Computed values

When N on O's site in YVO4 (I41/amd) is calculated with HSE06, the PL FWHM (300 K, electron capture, initial charge 0) is 0.72 eV.
When P₂Pd₃S₂Se₆ (P3̄m1, trigonal) (at 300 kelvin) is calculated with r2SCAN+rVV10, the median mean free path of heat carriers is 38 nm, the median group velocity of heat-carrying phonons is 1.4 km/s and the median lifetime of heat-carrying phonons is 22 ps.
We ran LDA on ScSbSe3 (P21/m) and found that its lowest ω_opt(Γ) (< 0 if imaginary) is 54.30 cm^-1.
We ran r2SCAN+rVV10 on KPPbS₄ (P2₁/m, monoclinic) and found that its formation energy per atom is -0.82 eV per atom.
We ran r²SCAN on HKO₅Si₂ (Pnma, orthorhombic) and found that its elastic constant C11 is 79.8 GPa, its elastic constant C12 is 36.0 GPa, its elastic constant C13 is 24.1 GPa, its elastic constant C22 is 68.3 GPa, its elastic constant C23 is 11.3 GPa and its elastic constant C33 is 63.7 GPa.
When C₄Ge₃Si₃ (Imm2, orthorhombic) is calculated with LDA, the electronic density of states near the Fermi level (within about 0.2 eV) is 0.133 states/eV per atom.
When CeCoO₈Pa₂ (P2/m, monoclinic) is calculated with r2SCAN+U, the V_zz(Co) is 6.08 ×10²¹ V/m², the EFG asymmetry (Co) is 0.83, the magnitude of the Co quadrupole coupling constant is 61.7 MHz and the highest pure quadrupole resonance frequency of cobalt is 12.2 MHz.
When Hf₂Sn₃W (R3̄m, rhombohedral) is calculated with PBEsol, the formation energy per atom is 0.17 eV per atom.
When an O vacancy (VO) in BaO₆Sb₂ (P3̄1m, trigonal) is calculated with r2SCAN with HSE06 band edges, the zero-phonon line for hole capture in charge state +1 is 2.55 eV, the relaxation energy E_rel (hole capture, initial charge +1) is 1.53 eV, the ⟨ħω⟩ (h⁺ capture, initial q = +1) is 41 meV, the lower-bound estimate of the Huang–Rhys parameter S for hole trapping in charge state +1 is 36.9, the classical barrier for nonradiative hole capture in charge state +1 is 0.17 eV and the emission peak energy for radiative hole capture in charge state +1 is 1.03 eV.
When Cu₄InTi (F4̄3m, cubic) is calculated with r2SCAN + spin-orbit coupling, the orbital contribution to the Ti magnetic moment with spins oriented along the c axis is -0.012 Bohr magnetons and the orbital magnetic moment of titanium with spins along the a axis is -0.012 Bohr magnetons.
When AlCuNb (Amm2, orthorhombic) is calculated with r²SCAN, the CIELAB lightness is 80, the a* is -1, the CIELAB b* is 6 and the C* is 6.
We ran r²SCAN on Ca2Pd3Ga (R-3m) and found that its bulk elastic modulus is 95 GPa.
When In4Ga2AlAsSb6 (Cm) is calculated with PET-MAD-S 1.6 (machine-learned potential), the VRH shear modulus G is 24.35 GPa, the Young's modulus E in the Hill approximation is 62.22 GPa, the highest zone-center phonon frequency of the computed cell is 311.7 cm^-1, the formation energy referenced to the Imm2 phases of Ga₆AlAsSb₆ and In₆AlAsSb₆ is 8.421 meV per atom, the Voigt-Reuss-Hill Poisson ratio ν_VRH is 0.277 and the H_V (empirical estimate) is 3.678 GPa.
We ran r2SCAN+rVV10 on AgCl₃CsTl (P2₁/m, monoclinic) and found that its b-axis electron effective mass is 0.56 m_e, its effective electron mass along c* is 1.3 m_e and its electron effective mass along a is 7.9 m_e.
When Fe2Al9Si4O24 (C2/m) is calculated with HSE06, the ion-clamped dielectric constant is 4.36, the refractive index is 2.09, the Δn is 0.873, the normal-incidence reflectance below the band gap is 0.124 and the high-frequency polarizability α_∞ is 46.2 Å³ per formula unit.
We ran r2SCAN+rVV10 on hexagonal WC(112̄0) on a cubic Ni₃Ge(111) substrate and found that its separation work is 4.21 J/m2, its shortest interatomic distance across the interface is 1.94 Å and its work function of WC minus that of Ni₃Ge is -0.327 eV.
When Ba₄MgO₃₀Ta₁₀ (Imm2, orthorhombic) is calculated with r²SCAN, the E above hull is 18 meV per atom, the cohesive energy (E_coh) is 7.12 eV per atom, the crystallographic density D_x is 7.86 g/cm³ and the heat of formation with spin-orbit effects included is -3.234 eV per atom.
When Bi₂In₃Mg₄ (P1̄, triclinic) is calculated with r2SCAN+rVV10, the first-neighbor distance r(Mg–Bi) is 3.06 Å, the first-neighbor distance r(Mg–In) is 3.09 Å and the d_NN(In–In) is 3.15 Å.
When amorphous Hf76Al13Zr11 oxide is calculated with r2SCAN+rVV10 (remark: a learned potential made the glass), the dens. is 8.518 g/cm³, the Young's modulus (Y) is 153.485 GPa, the average cation coordination is 6.293, the average bond distance is 2.082 Å and the formation energy E_f is -3.671 eV per atom.
We ran HSE06 on a N vacancy (VN) in BMg₃N₃ (P6₃/mmc, hexagonal) (crystallographic site 2c: x/a = 1/3, y/b = 2/3, z/c = 0.25) (remark: further charges may be stable) and found that its transition level ε(+2/+1) measured from the VBM is 0.24 eV, its transition level ε(+2/+1) measured down from the CBM is 2.30 eV, its transition level ε(+1/0) measured from the VBM is 2.46 eV and its transition level ε(+1/0) measured down from the CBM is 0.07 eV.
We ran r2SCAN+rVV10 on Cu₃H₃Pd₄ (R3, rhombohedral) and found that its modulus of rigidity (G) is 34 GPa and its Young's modulus (Y) is 94 GPa.
We ran r2SCAN+rVV10 on GeLa₆Sb₂Se₃ (C2/m, monoclinic) and found that its mean Bader effective charge Q_B of La is 1.58 e, its mean Bader effective charge Q_B of Ge is -1.91 e, its mean Bader effective charge Q_B of Sb is -1.65 e and its mean Bader effective charge Q_B of Se is -1.43 e.
We ran PBEsol on CuAl2-type AgIn₂ and found that its lattice parameter along the a axis is 6.827 Å, its c-axis length is 5.600 Å, its crystallographic density D_x is 8.588 g/cm³ and its avg. NN distance r_NN is 2.892 Å. Measurements on it find a = 6.883, c = 5.615 Å (CuAl2 type).
When TiNbP (Pnma) is calculated with r²SCAN, the resistivity–mean free path product along the worst axis is 21.5 ×10⁻¹⁶ Ω m².